Calculated properties

Nb4GeB2As in P-6m2; r2SCAN; Nb 4d projected DOS at the Fermi level (states/eV per Nb atom): 0.59; Ge 4s projected DOS at the Fermi level (states/eV per Ge atom): 0.015; Ge 4p projected DOS at the Fermi level (states/eV per Ge atom): 0.34; B 2p projected DOS at the Fermi level (states/eV per B atom): 0.078; As 4s projected DOS at the Fermi level (states/eV per As atom): 0.009; As 4p projected DOS at the Fermi level (states/eV per As atom): 0.091
tetragonal MgPd$_{9}$Bi$_{2}$ in No. 123; r2SCAN; Pd 4d projected DOS at the Fermi level (states/eV per Pd atom): 0.22; Bi 6s projected DOS at the Fermi level (states/eV per Bi atom): 0.016; Bi 6p projected DOS at the Fermi level (states/eV per Bi atom): 0.16
Y4CoGe8 in Pmm2; r2SCAN; Y 4d projected DOS at the Fermi level (states/eV per Y atom): 0.40; Co 3d projected DOS at the Fermi level (states/eV per Co atom): 0.92; Ge 4s projected DOS at the Fermi level (states/eV per Ge atom): 0.019; Ge 4p projected DOS at the Fermi level (states/eV per Ge atom): 0.24
tetragonal Ag$_{5}$In$_{2}$Sn in No. 139; r2SCAN; Ag 4d projected DOS at the Fermi level (states/eV per Ag atom): 0.047; In 5s projected DOS at the Fermi level (states/eV per In atom): 0.14; In 5p projected DOS at the Fermi level (states/eV per In atom): 0.36; Sn 5s projected DOS at the Fermi level (states/eV per Sn atom): 0.13; Sn 5p projected DOS at the Fermi level (states/eV per Sn atom): 0.45
monoclinic Ca$_{2}$PtAs$_{2}$ in No. 12; r2SCAN; Ca 3d projected DOS at the Fermi level (states/eV per Ca atom): 0.22; Pt 5d projected DOS at the Fermi level (states/eV per Pt atom): 0.15; As 4s projected DOS at the Fermi level (states/eV per As atom): 0.032; As 4p projected DOS at the Fermi level (states/eV per As atom): 0.31
Sc2RuSn2 in C2/m; r2SCAN; Sc 3d projected DOS at the Fermi level (states/eV per Sc atom): 0.54; Ru 4d projected DOS at the Fermi level (states/eV per Ru atom): 0.55; Sn 5s projected DOS at the Fermi level (states/eV per Sn atom): 0.019; Sn 5p projected DOS at the Fermi level (states/eV per Sn atom): 0.22
rhombohedral HfTe$_{2}$ (hafnium(IV) telluride) in No. 166; r2SCAN+rVV10; Hf 5d projected DOS at the Fermi level (states/eV per Hf atom): 0.24; Te 5s projected DOS at the Fermi level (states/eV per Te atom): 0.003; Te 5p projected DOS at the Fermi level (states/eV per Te atom): 0.090
V6Mo5Sb in Immm; r2SCAN; V 3d projected DOS at the Fermi level (states/eV per V atom): 0.65; Mo 4d projected DOS at the Fermi level (states/eV per Mo atom): 0.33; Sb 5s projected DOS at the Fermi level (states/eV per Sb atom): 0.029; Sb 5p projected DOS at the Fermi level (states/eV per Sb atom): 0.23
Ba3Ga2Sn4 in C2/m; r2SCAN; Ba 5d projected DOS at the Fermi level (states/eV per Ba atom): 0.61; Ga 4s projected DOS at the Fermi level (states/eV per Ga atom): 0.069; Ga 4p projected DOS at the Fermi level (states/eV per Ga atom): 0.43; Sn 5s projected DOS at the Fermi level (states/eV per Sn atom): 0.017; Sn 5p projected DOS at the Fermi level (states/eV per Sn atom): 0.32
monoclinic Ni$_{2}$P$_{5}$O$_{15}$ in No. 13; r2SCAN+U; Ni 3d projected DOS at the Fermi level (states/eV per Ni atom): 0.96; P 3p projected DOS at the Fermi level (states/eV per P atom): 0.014; O 2p projected DOS at the Fermi level (states/eV per O atom): 0.36
tetragonal La$_{5}$Pt$_{4}$AuAl$_{15}$ in No. 107; r2SCAN; La 5d projected DOS at the Fermi level (states/eV per La atom): 0.77; La 4f projected DOS at the Fermi level (states/eV per La atom): 0.084; Pt 5d projected DOS at the Fermi level (states/eV per Pt atom): 0.19; Au 5d projected DOS at the Fermi level (states/eV per Au atom): 0.058; Al 3p projected DOS at the Fermi level (states/eV per Al atom): 0.31
monoclinic TiTa$_{6}$W$_{2}$ in No. 12; r2SCAN; Ti 3d projected DOS at the Fermi level (states/eV per Ti atom): 1.04; Ta 5d projected DOS at the Fermi level (states/eV per Ta atom): 0.85; W 5d projected DOS at the Fermi level (states/eV per W atom): 0.62
BaSrAg2O4 in I4/mmm; r2SCAN; Ag 4d projected DOS at the Fermi level (states/eV per Ag atom): 0.21; Ba 5d projected DOS at the Fermi level (states/eV per Ba atom): 0.006; Sr 4d projected DOS at the Fermi level (states/eV per Sr atom): 0.007; O 2p projected DOS at the Fermi level (states/eV per O atom): 0.15
SrCu2GeSi in I4mm; r2SCAN; Sr 4d projected DOS at the Fermi level (states/eV per Sr atom): 0.29; Cu 3d projected DOS at the Fermi level (states/eV per Cu atom): 0.12; Ge 4s projected DOS at the Fermi level (states/eV per Ge atom): 0.036; Ge 4p projected DOS at the Fermi level (states/eV per Ge atom): 0.42; Si 3p projected DOS at the Fermi level (states/eV per Si atom): 0.37
tetragonal Sc$_{5}$Mg$_{2}$Ag$_{2}$Zn in No. 127; r2SCAN; Sc 3d projected DOS at the Fermi level (states/eV per Sc atom): 1.20; Ag 4d projected DOS at the Fermi level (states/eV per Ag atom): 0.038; Zn 3d projected DOS at the Fermi level (states/eV per Zn atom): 0.027
orthorhombic HfCoZn$_{2}$ in No. 59; r2SCAN; Hf 5d projected DOS at the Fermi level (states/eV per Hf atom): 0.61; Co 3d projected DOS at the Fermi level (states/eV per Co atom): 0.67; Zn 3d projected DOS at the Fermi level (states/eV per Zn atom): 0.013
CoRh5 in P2/m; r2SCAN; Co 3d projected DOS at the Fermi level (states/eV per Co atom): 1.14; Rh 4d projected DOS at the Fermi level (states/eV per Rh atom): 1.03
cubic CaLaZn$_{4}$ in No. 216; r2SCAN; Ca 3d projected DOS at the Fermi level (states/eV per Ca atom): 0.54; La 5d projected DOS at the Fermi level (states/eV per La atom): 0.84; La 4f projected DOS at the Fermi level (states/eV per La atom): 0.12; Zn 3d projected DOS at the Fermi level (states/eV per Zn atom): 0.009
La2Rh3In in R-3m; r2SCAN; La 5d projected DOS at the Fermi level (states/eV per La atom): 0.36; La 4f projected DOS at the Fermi level (states/eV per La atom): 0.057; Rh 4d projected DOS at the Fermi level (states/eV per Rh atom): 0.32; In 5s projected DOS at the Fermi level (states/eV per In atom): 0.008; In 5p projected DOS at the Fermi level (states/eV per In atom): 0.33
orthorhombic LaMgPd$_{2}$ in No. 59; r2SCAN; La 5d projected DOS at the Fermi level (states/eV per La atom): 0.77; La 4f projected DOS at the Fermi level (states/eV per La atom): 0.064; Pd 4d projected DOS at the Fermi level (states/eV per Pd atom): 0.11
tetragonal NiAu in No. 129; r2SCAN; Ni 3d projected DOS at the Fermi level (states/eV per Ni atom): 0.98; Au 5d projected DOS at the Fermi level (states/eV per Au atom): 0.11
rhombohedral Y$_{4}$Rh$_{9}$Ge$_{5}$ in No. 166; r2SCAN; Y 4d projected DOS at the Fermi level (states/eV per Y atom): 0.47; Rh 4d projected DOS at the Fermi level (states/eV per Rh atom): 0.39; Ge 4s projected DOS at the Fermi level (states/eV per Ge atom): 0.045; Ge 4p projected DOS at the Fermi level (states/eV per Ge atom): 0.29
monoclinic Sr$_{2}$CaNbO$_{6}$ in No. 12; r2SCAN; Sr 4d projected DOS at the Fermi level (states/eV per Sr atom): 0.068; Ca 3d projected DOS at the Fermi level (states/eV per Ca atom): 0.048; Nb 4d projected DOS at the Fermi level (states/eV per Nb atom): 0.011; O 2p projected DOS at the Fermi level (states/eV per O atom): 0.95
Rb2Cu3PaCl12 in C2/m; r2SCAN+U+rVV10; Cu 3d projected DOS at the Fermi level (states/eV per Cu atom): 0.24; Pa 6d projected DOS at the Fermi level (states/eV per Pa atom): 0.001; Pa 5f projected DOS at the Fermi level (states/eV per Pa atom): 0.034; Cl 3p projected DOS at the Fermi level (states/eV per Cl atom): 0.044